First-principles data

We ran r2SCAN+U on the (110) face of Mn2BaSi2O7 (space group C2/c) (terminated by O over O and O, from the bulk band edges) and found that its E_vac − E_CBM is 2.25 eV.

When the (110) face of Bi2CaO4 (space group Fdd2) (8.2 Å slab) is calculated with HSE12s, the E_vac − E_CBM is 1.79 eV.

When the (010) face of YO4N (space group Pcca) (terminated by O over N, from the bulk band edges) is calculated with r2SCAN+rVV10, the E_vac − E_CBM is 5.01 eV.

When the (001) surface of Ba2P2TeO9 (space group P-1) (ending in Te over O, from the bulk band edges) is calculated with DFT-HSE06, the E_vac − E_CBM is 1.76 eV.

When the (001) face of Zn2Si2SbAs3 (space group C2) (terminated by a half layer of Sb over Zn, from the bulk band edges) is calculated with DFT-r2SCAN, the E_vac − E_CBM is 3.64 eV.

We ran r2SCAN+U on the (001) face of HfMnCa2O6 (space group P21/c) (terminated by Ca2O2 over 2 O, from the bulk band edges) and found that its E_vac − E_CBM is 2.12 eV.

When a 2D form of ScTeI (space group P3m1) (1L nanosheet) is calculated with rVV10 (remark: doubtful), the E_vac − E_CBM is 3.86 eV.

We ran DFT-HSE06 on the (10-1) face of MoScCa2O6 (space group P21/c) (terminated by O over O and O, from the bulk band edges) and found that its E_vac − E_CBM is 3.26 eV.

We ran DFT-r2SCAN on the (101) surface of MgB2S4 (space group I4/m) (12.3 Å film) and found that its E_vac − E_CBM is 3.57 eV.

When a 2D form of In2TeSe is calculated with TM (remark: doubtful), the E_vac − E_CBM is 4.38 eV.

We ran DFT-HSE06 on the (10-110) face of CdCl2-type NiI2 (space group R-3m) (terminated by I over Ni, from the bulk band edges) and found that its E_vac − E_CBM is 3.97 eV.

When the (1-10) face of C26H20N4O18Tb2 (space group P-1) (terminated by H (out of C2H2O) over H, O (out of CO), H (out of CH), H (out of HO), O (out of HO), C (out of CH), C (out of CO), O, C2HO (out of C2H2O) and C, from the bulk band edges) is calculated with DFT-HSE06 (remark: 4f levels left out), the E_vac − E_CBM is 3.01 eV.

We ran DFT-HSE06 on the (102) face of Sn2ZnCdCu4S8 (space group P-42m) (terminated by a half layer of S over Cu2CdSnS4, from the bulk band edges) and found that its E_vac − E_CBM is 4.83 eV.

When the (110) surface of MgHg3Te4 (space group P-43m) (ending in MgHgTe2 over Hg2Te2, from the bulk band edges) is calculated with DFT-HSE06, the E_vac − E_CBM is 4.71 eV.

When the (131) face of GeSi15 (space group P-1) (terminated by GeSi15 over GeSi15, from the bulk band edges) is calculated with DFT-HSE06, the E_vac − E_CBM is 4.13 eV.

We ran DFT-HSE06 on the (110) face of CdSb2 (space group Pna21) (terminated by Cd over CdSb2, from the bulk band edges) and found that its E_vac − E_CBM is 3.30 eV.

We ran HSEsol on the (001) face of Tl2BeGeTe4 (space group I-42m) (9.8 Å slab) and found that its E_vac − E_CBM is 4.50 eV.

When the (010) face of Ga2InCl7 (space group Pna21) (terminated by Cl over a half layer of Cl and Cl, from the bulk band edges) is calculated with r2SCAN+rVV10, the E_vac − E_CBM is 3.12 eV.

When the (010) face of HgAg2SiS3Se (space group Cm) (7.9 Å slab) is calculated with SCAN+rVV10, the E_vac − E_CBM is 4.50 eV.

We ran DFT-r2SCAN on the (110) surface of BeZnSn2As4 (space group I-42m) (ending in half a plane of As over 2 Sn, from the bulk band edges) and found that its E_vac − E_CBM is 4.33 eV.

We ran DFT-HSE06 on the (100) face of Ag2GeSTe2 (space group Cmc21) (13.0 Å slab) and found that its E_vac − E_CBM is 4.23 eV.

When the (110) face of CrBiO4F (space group C2/m) (terminated by a half layer of O over a half layer of O and Cr, from the bulk band edges) is calculated with DFT-r2SCAN, the E_vac − E_CBM is 6.08 eV.

We ran DFT-HSE06 on the (010) face of GaSc3N4 (space group C2/m) (6.2 Å slab) and found that its E_vac − E_CBM is 1.90 eV.

We ran DFT-r2SCAN on the (10-11) face of KLaFeC6N6 (space group P-31c) (terminated by a half layer of FeN2 over K, from the bulk band edges) and found that its E_vac − E_CBM is 2.05 eV.